{"formula": "KTl2InCl4", "sg": "I4/mmm, #139", "xc": "r2SCAN+rVV10", "cell volume V (Z = 2) [Å³]": 430.1, "volume per atom [Å³]": 26.88}
{"formula": "AuC2N3", "sg": "Cmcm, #63", "xc": "HSE06+D3", "unit cell volume [Å³]": 365.0, "number of atoms in the cell": 24}
{"formula": "ZnGa2GeN4", "sg": "P-42m, #111", "xc": "HSE06", "unit cell volume (Z = 1) [Å³]": 90.56}
{"formula": "Rb2KBr3", "sg": "P-3m1, #164", "xc": "HSE06", "unit cell volume [Å³]": 243.6, "number of formula units Z": 1}
{"formula": "LiSn", "sg": "Pmma, #51", "xc": "r²SCAN", "unit cell volume [Å³]": 82.28, "number of atoms in the cell": 4}
{"formula": "Rb3La3Ta4NbReO21", "sg": "P1, #1", "xc": "r2SCANh", "unit-cell volume (Z = 2) [Å³]": 1004, "volume per atom [Å³]": 15.21}
{"formula": "ScMg14In", "sg": "P4/mmm", "xc": "r²SCAN", "unit-cell volume (Z = 1) [Å³]": 366.2}
{"formula": "CsAgSnF6", "sg": "P312", "xc": "r²SCAN", "cell volume [Å³]": 195.1, "number of atoms in the cell": 9}
{"formula": "SiO2", "sg": "C2, #5", "xc": "GGA-PBE", "volume of the unit cell (24 atoms) [Å³]": 420.1}
{"formula": "Na2PdS2", "sg": "Cmc21, #36", "xc": "HSE06+D3", "unit cell volume (20 atoms) [Å³]": 371.2}
{"formula": "GaScIn2N4", "sg": "Cm, #8", "xc": "GGA-PBE", "cell volume V [Å³]": 190.5, "number of formula units Z": 2}
{"formula": "Ni3SiGe3", "sg": "Cm", "xc": "PET-OMat-S (machine-learned potential)", "unit cell volume (Z = 2) [Å³]": 199.8}
{"formula": "NbSn", "sg": "P213, #198", "xc": "optB88-vdW", "conventional cell volume [Å³]": 165.8, "number of atoms in the cell": 8}
{"formula": "LaPtGa3", "sg": "I-4m2, #119", "xc": "r²SCAN", "unit cell volume [Å³]": 196.2, "number of formula units Z": 2}
{"formula": "Li2AuAgSn2", "sg": "P-6m2", "xc": "PET-OMAD-S (machine-learned potential)", "unit cell volume [Å³]": 113.9, "number of formula units Z": 1, "volume per atom [Å³]": 18.98}
{"formula": "BiMg2VO6", "sg": "Pnma, #62", "xc": "HSE06", "volume of the conventional unit cell [Å³]": 530.8, "number of formula units Z": 4}